Crystal	Symmetry	Functional	Result
Ti4MnSb2	I4/mcm	r²SCAN	density of states at the Fermi level with spin-orbit coupling 0.41 per eV per atom
NbWCr2	Fm-3m	r²SCAN	density of states at the Fermi level with spin-orbit coupling 0.57 per eV per atom; cohesive energy including spin-orbit coupling 5.09 eV per atom
FrHgAmSe3	Cmcm	r²SCAN+rVV10	density of states at the Fermi level with spin-orbit coupling 0.48 per eV per atom
Ba3Ag4Bi4	Immm	r²SCAN+rVV10	density of states at the Fermi level with spin-orbit coupling 0.17 per eV per atom
Mg2PtSi	P6_3/mmc	r²SCAN	density of states at the Fermi level with spin-orbit coupling 0.20 per eV per atom; cohesive energy including spin-orbit coupling 3.96 eV per atom
La6As3TeS2	C2/m	r²SCAN+rVV10	density of states at the Fermi level with spin-orbit coupling 0.39 per eV per atom
La2PtCu3Ga4	P-4m2	r²SCAN	density of states at the Fermi level with spin-orbit coupling 0.59 per eV per atom
CoIrTe6	R-3	r²SCAN	density of states at the Fermi level with spin-orbit coupling 0.34 per eV per atom